With r²SCAN, we obtain for CaCuSi (P-6m2) a Cu–Si nearest-neighbor distance of 2.33 Å and a Ca–Si nearest-neighbor distance of 3.16 Å. Calculations on Rb2Hg2SnI4(1 0 1) surface (I4/mmm) (film thickness 18.8 Å) with MACE-MPA-0 (machine-learned potential) yield a surface energy per unit area of 0.06 J/m2. With LDA, we obtain for half-Heusler ZrIrSb a mh* (harmonic average over directions) of 0.367 m_e, a G_VRH of 77.27 GPa, a VRH-averaged elastic modulus E of 201.8 GPa, a single-crystal elastic constant C11 of 269.9 GPa and a single-crystal elastic constant C12 of 125.2 GPa. With r²SCAN, we obtain for Hf3Pd4Bi4 (I-42m) a max. polar LO freq. of 187 cm^-1. With r²SCAN, we obtain for MnCoGa2 (P4/mmm) a Mn 3d projected DOS at the Fermi level (states/eV per Mn atom) of 0.32, a Co 3d projected DOS at the Fermi level (states/eV per Co atom) of 0.49, a Ga 4s projected DOS at the Fermi level (states/eV per Ga atom) of 0.012 and a Ga 4p projected DOS at the Fermi level (states/eV per Ga atom) of 0.13. With r2SCAN+rVV10 with HSE06 band edges, we obtain for Fm-3m Ni(100)/Pnna GeAsSe(001) (remark: this method failed a lab check: a barrier's change between two metals on one substrate) an electron Schottky barrier of 1.26 eV and a hole Schottky barrier of 1.01 eV. Calculations on Ga on Hf's site in amorphous HfO2 with HSE06 (remark: this method failed its lab check; a learned potential made the glass) yield a σ[ε(0/-1)] over sites, level referenced to the VBM of 0.13 eV, a σ[ε(-1/-2)] over sites, level referenced to the VBM of 0.29 eV, a σ[ε(-2/-3)] over sites, level referenced to the VBM of 0.39 eV and a σ[ε(-1/-3)] over sites, level referenced to the VBM of 0.23 eV. With r2SCAN+U, we obtain for La3MoO6(21-34) surface (R-3) (top layer LaO, then LaO and O) a shift of the outer La atoms toward the vacuum, relative to the slab midplane of -0.39 Å and a shift of the outer O atoms toward the vacuum, relative to the slab midplane of -0.14 Å. Calculations on Nb5Pt (C2/m) with HSE06 yield a minimum optical phonon frequency ω_min at the Γ point (imaginary modes negative) of 108.0 cm^-1. Calculations on Y3Ir2In3 (P-62m) with r²SCAN yield a bulk resistivity times mean free path along the axis where the product is largest of 21.3 ×10⁻¹⁶ Ω m². With r²SCAN, we obtain for MgAgCl3 (R-3) a ΔHf of -1.52 eV/atom. With r2SCAN with spin–orbit coupling, we obtain for holes in LaPdSbO6 (P312) a maximum PF/τ at 300 K of 18 ×10¹⁰ W/(m K² s), a maximum PF/τ at 600 K of 23 ×10¹⁰ W/(m K² s) and a maximum PF/τ at 900 K of 23 ×10¹⁰ W/(m K² s). Calculations on Pd on Al's site in GaAl7N8 (Cm) with r2SCAN, against HSE06's band edges yield a donor depth below Ec of 3.83 eV, an acceptor ionization energy of 2.73 eV, a min(ET − EV, EC − ET) for the deepest defect level of 2.50 eV, a defect luminescence band maximum of 2.23 eV and a classical capture barrier of 2.45 eV. With r²SCAN, we obtain for Ba3PtAl10O20 (C2/m) a Raman shift of the strongest line of 682 cm^-1, a percentage share of the strongest Raman line in the spectrum's area of 26, a Raman efficiency (strongest line) of 70 ×10⁻⁹ per cm per sr, a differential Raman cross section per unit volume summed over all lines of 270 ×10⁻⁹ per cm per sr and an average ion-clamped dielectric constant of 3.19. With r2SCAN+rVV10, we obtain for NaInO2 (sodium indate) (I-42d) an average electron effective mass of 0.32 m_e. Calculations on Ta2NbGe (Cmcm) with r²SCAN yield a 400–700 nm absorption cross section per volume of a sphere in water in the small-particle limit of 12 μm²/μm³ and a 700–1350 nm absorption cross section per volume of a sphere in water in the small-particle limit of 4.4 μm²/μm³. With r2SCAN with HSE06 band edges, we obtain for F on O's site in Al2O3 (Pna21) (site 4a at 0.02 0.82 0.13, in the growth that favours it most) (remark: further charges may be stable) an E_f(q = +1, EF = E_VBM) of -3.58 eV and an E_f(q = -1, EF = E_VBM) of 9.57 eV. Calculations on FeZn15 (P-6m2) with r²SCAN yield a ΔHf of 0.01 eV/atom. Calculations on the Pmc21 AlGaN2(110) [wurtzite (10-10)]/I4/mmm Ca4P2O(110) interface with r2SCAN+rVV10 yield a work per unit area to separate the interface into two free surfaces of 1.13 J/m2, a shortest film–substrate distance of 2.38 Å and an interface dipole potential step ΔV of 1.58 eV. With r2SCAN+rVV10, we obtain for the I4/mcm Hf2Si(101)/P63/mmc Ru(10-11) interface a work per unit area to separate the interface into two free surfaces of 4.98 J/m2, a shortest film–substrate distance of 2.40 Å and a Φ(Hf2Si) − Φ(Ru) of -1.49 eV. With r²SCAN, we obtain for SrCuZn(PO4)2 (P-1) an electron effective mass at 11° from [110] of 13 m_e and an electron effective mass at 16° from the normal to the ab plane of 50 m_e. Calculations on Mg2SeS (R-3m) with r²SCAN yield a ΔHf of -1.56 eV/atom. With r²SCAN, we obtain for CuAl2O4 (Cm) (at 600 K) a κL of 2.7 W/mK, a lattice contribution to thermal conductivity in the isotopically pure limit of 2.7 W/mK, a lattice thermal conductivity including grain-boundary scattering (100 nm grains) of 2.5 W/mK, a lattice contribution to the thermal diffusivity of 0.67 mm²/s, a CV of 4.00 MJ/(m³ K) and a heat-capacity-weighted phonon–phonon linewidth in per cent of frequency of 4.2. Calculations on BaMnAsO6 (P312) (600 K) with r2SCAN+U (remark: metallic, and in good metals electrons carry most of the heat; the lattice part leaves out scattering by electrons, so may be too high) yield a grain-interior phonon thermal conductivity parallel to a at 100 nm grain size of 2.4 W/mK, a κL along b in a single 100 nm grain of 2.4 W/mK and a κL ∥ c (within one 100 nm grain) of 1.3 W/mK.